{"formula": "monoclinic Sn3GeO5", "sg": "P2_1, no. 4", "xc": "HSEsol", "theoretical Eg^dir [eV]": 2.53, "theoretical band gap with SOC [eV]": 2.16, "ρ [g/cc]": 5.90, "energy relative to competing phases [meV/atom]": 104}
{"formula": "monoclinic CsSi(P2O7)F", "sg": "P2_1, no. 4", "case": "point defect Ba_Cs", "xc": "r2SCAN with HSE06 band edges", "charge-state transition level (+/-) referenced to the VBM [eV]": 5.15, "charge-state transition level (+/-) under the CBM [eV]": 2.12, "charge-state transition level (-/3-) referenced to the VBM [eV]": 5.91, "charge-state transition level (-/3-) under the CBM [eV]": 1.36}
{"formula": "Ti4Rh2Pt2Cu3AgAl4", "sg": "I-42m", "xc": "r²SCAN", "enthalpy of formation [eV atom⁻¹]": -0.68}
{"formula": "KLi2AcSb2", "sg": "P-3m1", "xc": "r2SCAN+rVV10", "unsigned quadrupole coupling constant (QCC) of Sb [MHz]": 32.8, "Sb NQR frequency ν_NQR (highest line) [MHz]": 9.83}